Computed values

formula; symmetry; method; result
Al2SiS; I-42d; PBEsol; "frequency of the lowest Γ-point optical mode (negative values denote imaginary frequencies) 108.5 1/cm; average ε∞ 10.31; orientation-averaged linear thermal expansion coefficient αL(300 K) 3.407 10⁻⁶/K; Grüneisen constant γ at 300 K 0.428; isobaric heat capacity Cp at T = 300 K 85.32 J/(mol K); S at 298.15 K 97.12 J/(mol K)"
Ga2AlP2As; Cm; PET-OMAD-S (machine-learned potential); "frequency of the lowest Γ-point optical mode (negative values denote imaginary frequencies) 83.03 1/cm; orientation-averaged linear thermal expansion coefficient αL(300 K) 3.614 10⁻⁶/K; Grüneisen constant γ at 300 K 0.464; isobaric heat capacity Cp at T = 300 K 132.30 J/(mol K); S at 298.15 K 166.50 J/(mol K)"
LiCo2Ge; Fm-3m; PBEsol; "frequency of the lowest Γ-point optical mode (negative values denote imaginary frequencies) 233.0 1/cm; orientation-averaged linear thermal expansion coefficient αL(300 K) 10.81 10⁻⁶/K; Grüneisen constant γ at 300 K 1.668; isobaric heat capacity Cp at T = 300 K 87.44 J/(mol K); S at 298.15 K 92.92 J/(mol K)"
TaAu; P4/nmm; PET-OMAD-S (machine-learned potential); "frequency of the lowest Γ-point optical mode (negative values denote imaginary frequencies) 55.28 1/cm; orientation-averaged linear thermal expansion coefficient αL(300 K) 8.235 10⁻⁶/K; Grüneisen constant γ at 300 K 1.986; isobaric heat capacity Cp at T = 300 K 49.28 J/(mol K); S at 298.15 K 84.66 J/(mol K)"
A15 Nb3Pt; Pm-3n; PET-OMAD-S (machine-learned potential); "frequency of the lowest Γ-point optical mode (negative values denote imaginary frequencies) 94.10 1/cm; orientation-averaged linear thermal expansion coefficient αL(300 K) 7.454 10⁻⁶/K; Grüneisen constant γ at 300 K 1.872; isobaric heat capacity Cp at T = 300 K 97.20 J/(mol K); S at 298.15 K 148.80 J/(mol K)"
W2IrRu; P4/mmm; r2SCAN; "frequency of the lowest Γ-point optical mode (negative values denote imaginary frequencies) 105.7 1/cm; orientation-averaged linear thermal expansion coefficient αL(300 K) 6.522 10⁻⁶/K; Grüneisen constant γ at 300 K 2.466; isobaric heat capacity Cp at T = 300 K 98.92 J/(mol K); S at 298.15 K 143.92 J/(mol K)"
Ba2Ge; Fm-3m; r2SCAN; "frequency of the lowest Γ-point optical mode (negative values denote imaginary frequencies) 76.07 1/cm; orientation-averaged linear thermal expansion coefficient αL(300 K) 17.30 10⁻⁶/K; Grüneisen constant γ at 300 K 1.214; isobaric heat capacity Cp at T = 300 K 75.27 J/(mol K); S at 298.15 K 155.01 J/(mol K)"
chalcopyrite BeSiAs2; -; PET-OMAD-S (machine-learned potential); "frequency of the lowest Γ-point optical mode (negative values denote imaginary frequencies) 111.9 1/cm; orientation-averaged linear thermal expansion coefficient αL(300 K) 4.745 10⁻⁶/K; Grüneisen constant γ at 300 K 0.601; isobaric heat capacity Cp at T = 300 K 82.16 J/(mol K); S at 298.15 K 94.64 J/(mol K)"